Calculated properties

* FeTe<sub>2</sub>Ti (space group Pmna): r2SCAN+rVV10 distance to the convex hull 104 meV per atom, atomisation energy per atom 4.23 eV/atom, density of states at the Fermi energy 0.31 per eV per atom, bare Sommerfeld coefficient 2.88 mJ/(mol K²), density 6.18 g/cc, E<sub>form</sub> (SOC) -0.512 eV/atom
* ZrPt6Cu5 (space group Cmmm): DFT-r2SCAN distance to the convex hull 37 meV per atom, atomisation energy per atom 5.39 eV/atom, density of states at the Fermi energy 0.36 per eV per atom, bare Sommerfeld coefficient 10.1 mJ/(mol K²), density 15.38 g/cc, E<sub>form</sub> (SOC) -0.427 eV/atom
* Ba<sub>4</sub>O<sub>12</sub>Pu<sub>3</sub>Y (space group Im-3m): DFT-r2SCAN distance to the convex hull 37 meV per atom, atomisation energy per atom 6.12 eV/atom, density of states at the Fermi energy 0.76 per eV per atom, bare Sommerfeld coefficient 36.0 mJ/(mol K²), density 7.78 g/cc, E<sub>form</sub> (SOC) -3.355 eV/atom
* La2Cu3Sn (space group Fmmm): DFT-r2SCAN distance to the convex hull 88 meV per atom, atomisation energy per atom 4.16 eV/atom, density of states at the Fermi energy 0.69 per eV per atom, bare Sommerfeld coefficient 9.66 mJ/(mol K²), density 6.98 g/cc, E<sub>form</sub> (SOC) -0.364 eV/atom